DFT results

Task: estimate the r²SCAN result for KMg3AlSi3O10(OH)2 [P1].
Answer: electron effective mass at 3° from the b axis 0.50 m_e, m_e* at 3° from the (100) plane normal 0.51 m_e and m_e* (⊥ ab) 0.72 m_e

Task: estimate the r²SCAN result for Rh2Al5 [P63/mmc, no. 194].
Answer: incompressibility 142 GPa

Q: What does HSE give for BaMgGeS4 [P21/m, no. 11]?
A: The calculated direct band gap is 2.98 eV and the calculated band gap with SOC is 2.87 eV.

Task: estimate the r²SCAN result for Ca2Rh5AlSi2 [P4/mbm].
Answer: Al quadrupolar coupling constant C_Q (absolute value) 4.86 MHz, highest ν_NQR(Al) 1.46 MHz, silicon electric field gradient (V_zz) 0.41 ×10²¹ V/m² and Si-site field-gradient asymmetry parameter 0.07

Q: What does r²SCAN give for LaOsRhB2 [F222, no. 22]?
A: The lightness (L*) is 75, the colour parameter a* is 0.00, the CIELAB yellow-blue coordinate b* is 0.00 and the C* (CIELAB color) is 0.00.

Task: estimate the r2SCAN+rVV10 result for K3LuCl6 [R-3, no. 148].
Answer: lutetium electric field gradient (V_zz) -0.23 ×10²¹ V/m², Lu-site field-gradient asymmetry parameter 0.00, Lu quadrupolar coupling constant C_Q (absolute value) 19.0 MHz, highest ν_NQR(Lu) 4.07 MHz, chlorine electric field gradient (V_zz) 3.84 ×10²¹ V/m² and Cl-site field-gradient asymmetry parameter 0.17

Task: estimate the HSE result for N on O's site next to Si on Y's site in cubic Y2O3 [Ia-3] (remark: N_O–Si_Y(+5) has rearranged away from the named sites; N_O–Si_Y(+5) may not be converged).
Answer: total magnetic moment in charge state +5 1 Bohr magnetons

Q: What does r²SCAN give for Bi2CrO6 [Aea2, no. 41] (remark: signs depend on the cell's orientation)?
A: The second-order non-linear optical coefficient d33 is 8.31 pm/V, the second-order non-linear optical coefficient d32 is 7.34 pm/V and the second-order non-linear optical coefficient d31 is 0.17 pm/V.

Task: estimate the RPBE result for ScZr2N3 [Immm].
Answer: ΔE_N (RPBE) 0.90 eV

Task: estimate the r2SCAN+rVV10 result for an antimony(0001) coating on Ti-ended titanium tin carbide (0001).
Answer: interfacial cleavage energy 2.14 J/m^2, contact angle (CA) 0 degrees and interfacial distance 2.31 angstrom

Q: What does GGA-PBEsol give for A15 Ti3Ir(310) surface [Pm-3n, no. 223]?
A: The surface energy is 2.40 J/m^2.

Q: What does HSE06 + SOC give for Bi2Ge2Se5 [P-3m1]?
A: The intrinsic Seebeck coefficient at 300 K with DOS scattering is -332 μV K⁻¹, the intrinsic Seebeck coefficient at 600 K with DOS scattering is -235 μV K⁻¹ and the intrinsic Seebeck coefficient at 900 K with DOS scattering is -176 μV K⁻¹.

Q: What does r2SCAN + SOC give for electrons in the conduction band of Sr3In4Pb [Cmcm, no. 63] (remark: The undoped crystal's own electrons and holes change the coefficient by 10 μV/K or more up to 10²¹ per cm³ at 300 K, up to 10²¹ at 600 K and up to 10²¹ at 900 K, and the second set's often at heavier doping and lower temperature too. Those values, of which some even have their sign reversed, hang on the overlap, and on giving electrons and holes the same relaxation time. r2SCAN can close a real gap. HSE06 gives these bands no gap)?
A: The thermopower S with 1e+18 carriers/cm³ at 600 K is 3 μV K⁻¹, the thermopower S with 1e+19 carriers/cm³ at 600 K is 3 μV K⁻¹, the thermopower S with 1e+20 carriers/cm³ at 600 K is 1 μV K⁻¹ and the thermopower S with 1e+21 carriers/cm³ at 600 K is -18 μV K⁻¹.

Q: What does HSE06+D3 give for antimony sulfide bromide (SbSBr) [P3m1, no. 156]?
A: The absorption edge at α = 10 μm⁻¹ is 2.346 eV, the 589 nm reflectivity is 29.53 %, the n(589 nm) is 3.374, the 589 nm extinction coefficient is 0.143, the n(193 nm) is 1.955 and the 193 nm extinction coefficient is 2.389.

Q: What does r²SCAN give for Mg2IrSi2 [P4/mbm, no. 127]?
A: The E_form is -0.51 eV atom⁻¹.

Task: estimate the HSE06+D3(BJ) result for a freestanding sheet of LuHCl [R-3m, no. 166] (1 layer thick).
Answer: calculated bandgap 0.00 eV